Calculated properties

Within DFT (r2SCAN), marcasite FeTe2 (Pnnm) is found to have a Fe spin moment of 0.00 μ_B.